* SrAu2Si2 in I4/mmm, (101) face, Au-terminated, with Si beneath: r2SCAN vacuum work function 4.85 eV
* orthorhombic AgGaS2, point defect V_S, Wyckoff position 4a (0.1, 0.14, 0.61): r²SCAN with HSE06 band edges E(0/2+) - E_VBM 0.92 eV, E_CBM - E(0/2+) 1.46 eV, E(1-/0) - E_VBM 1.78 eV, E_CBM - E(1-/0) 0.61 eV, E(2-/1-) - E_VBM 2.33 eV, E_CBM - E(2-/1-) 0.05 eV
* RhGaGe2 in Cmcm: r2SCAN ρλ product along the least favorable axis 46.2 ×10⁻¹⁶ Ω m²
* LiBi4Ta3O14 in C2/c: PBEsol ΔEf -2.19 eV per atom
* TiPdNiSn in F-43m: PBEsol lowest ω_opt(Γ) (< 0 if imaginary) 87.45 cm-1
* CaMn2Bi2 in P-3m1: PET-OMat-S (machine-learned potential) (remark: not the ground state) volume 28.1 Å³ per atom
* Sc2TiO5 in Pnma: r2SCAN electron Fröhlich coupling constant 4.85, electron polaron binding energy 398 meV, mean longitudinal optical phonon energy 79 meV
* CoNi7Si8 in P-1, (01-1) surface, ending in Ni over Si, Ni, Si, Si and Ni: r2SCAN vacuum work function 4.82 eV
* Mg3WN4 in Pmn21, n-type carriers: r²SCAN + SOC maximum power factor per unit relaxation time (PF/τ) at 300 K 16 ×10¹⁰ W/(m K² s), maximum power factor per unit relaxation time (PF/τ) at 600 K 20 ×10¹⁰ W/(m K² s), maximum power factor per unit relaxation time (PF/τ) at 900 K 19 ×10¹⁰ W/(m K² s)
* BaY2F8 in C2/m: r2SCAN Ba 5p orbital occupancy per atom 5.9, mean energy of the filled barium 5p states measured from the valence band edge -8.45 eV, Y 4d orbital occupancy per atom 0.9, mean energy of the filled yttrium 4d states measured from the valence band edge -2.26 eV, F 2p orbital occupancy per atom 5.6, mean energy of the filled fluorine 2p states measured from the valence band edge -1.41 eV
* Ga5P3As2 in Imm2: HSE06 calculated direct gap Eg,dir 2.124 eV; vs expt.: GaP0.6As0.4 (alloy, F-43m): smallest direct gap 2.16 eV (polycrystal, 1e+17 carriers per cm³, 300 K, electroreflectance)
* Nb2ZrGeO8 in I-42m: r2SCAN density of states within about 0.4 eV of the Fermi energy 0.485 states/eV per atom
* ZnBeS2 in P-4m2, temperature: 300, grain: 20: Boltzmann equation in r²SCAN average lattice thermal conductivity at 300 K from the Boltzmann transport equation with r2SCAN 22.25 W/(m·K), lattice thermal conductivity along the least conductive direction at 300 K (BTE, r2SCAN) 16.55 W/(m·K), max/min LTC anisotropy at 300 K (DFT-r2SCAN + BTE) 1.52, r2SCAN BTE mode-averaged phonon linewidth normalized by frequency at 300 K 0.86 %, Wigner coherence term as a fraction of the total lattice thermal conductivity at 300 K (r2SCAN, Boltzmann transport) 0.53 %, r²SCAN κl,avg at T = 300 K and grain size d = 20 nm 4.6 W/(m·K)
* SrZn2N2 in P-3m1, electrons: r²SCAN + SOC thermopower at 600 K for a doping level of 1e+18 cm⁻³ -332 μV K⁻¹, thermopower at 600 K for a doping level of 1e+19 cm⁻³ -155 μV K⁻¹, thermopower at 600 K for a doping level of 1e+20 cm⁻³ -51 μV K⁻¹
* monoclinic Nb2O5(111) grown on tetragonal TeO2(110): r²SCAN+rVV10 with HSE06 band edges ΔEv (Nb2O5 relative to TeO2) -1.22 eV, ΔEc (Nb2O5 relative to TeO2) -1.24 eV
* Ti3Co4Ga in R-3m: r2SCAN average imaginary part of the interband relative permittivity (800–2500 nm) 18